First-principles data

rhombohedral LAO, substitutional silicon impurity at the aluminum site by r2SCAN with HSE06 band edges (remark: further charges may be stable) => number of unpaired electrons (q = +1) 0.00, number of unpaired electrons (q = 0) 1
cubic Ba$_{2}$SrSeO$_{6}$ [Fm$\bar{3}$m, #225], oxygen vacancy by r2SCAN with HSE06 band edges (remark: further charges may be stable) => number of unpaired electrons (q = +2) 0.00, number of unpaired electrons (q = +1) 1, number of unpaired electrons (q = 0) 0.00
monoclinic Rb$_{2}$GeS$_{3}$ [C2/m, #12], substitutional chlorine impurity at the sulfur site, Wyckoff site 4i, x = 0.39, y = 0, z = 0.59 by r2SCAN+rVV10 with HSE06 band edges => number of unpaired electrons (q = +1) 0.00, number of unpaired electrons (q = 0) 1, number of unpaired electrons (q = -1) 0.00
defect chalcopyrite ZnGa2Se4 [I-4], Ga on Zn's site by r2SCAN with HSE06 band edges => number of unpaired electrons (q = +1) 0.00, number of unpaired electrons (q = 0) 1, number of unpaired electrons (q = -1) 0.00
C9H5N3 [P21/c], Si on N's site, site 4e at 0.38 0.04 0.66 by r2SCAN+rVV10 with HSE06 band edges => number of unpaired electrons (q = +1) 0.00, number of unpaired electrons (q = 0) 1
orthorhombic Ba$_{3}$AlF$_{9}$ (barium aluminum fluoride) [Pnma, #62], substitutional yttrium impurity at the barium site, crystallographic site 4c, frac. coords. [0.17, 0.25, 0.54] by r2SCAN with HSE06 band edges (remark: further charges may be stable) => number of unpaired electrons (q = +1) 0.00, number of unpaired electrons (q = -1) 0.00, number of unpaired electrons (q = -2) 1
tetragonal CuHg$_{2}$AlS$_{4}$ (copper mercury aluminum sulfide) [I$\bar{4}$, #82], copper-on-mercury antisite, crystallographic site 2b, atomic coordinates (0, 0, 0.5) by r2SCAN with HSE06 band edges (remark: further charges may be stable) => number of unpaired electrons (q = 0) 1, number of unpaired electrons (q = -1) 0.00
MgZnSe2 [Pmc21], V on Mg's site by r2SCAN+rVV10 with HSE06 band edges => number of unpaired electrons (q = +1) 2, number of unpaired electrons (q = 0) 3
monoclinic Sr$_{2}$RhSbO$_{6}$ [P2$_{1}$/c, #14], substitutional nickel impurity at the rhodium site by r2SCAN with HSE06 band edges (remark: further charges may be stable) => number of unpaired electrons (q = -1) 2
orthorhombic magnesium germanium nitride [Pna2$_{1}$, #33], substitutional antimony impurity at the germanium site by r2SCAN with HSE06 band edges => number of unpaired electrons (q = +1) 0.00, number of unpaired electrons (q = 0) 1, number of unpaired electrons (q = -1) 0.00
wurtzite-stannite Cu$_{2}$HgGeS$_{4}$ [Pmn2$_{1}$, #31], substitutional chromium impurity at the copper site by r2SCAN with HSE06 band edges => number of unpaired electrons (q = +1) 4, number of unpaired electrons (q = 0) 5
Si (silicon), substitutional silver by r2SCAN with HSE06 band edges => number of unpaired electrons (q = +1) 0.00, number of unpaired electrons (q = 0) 1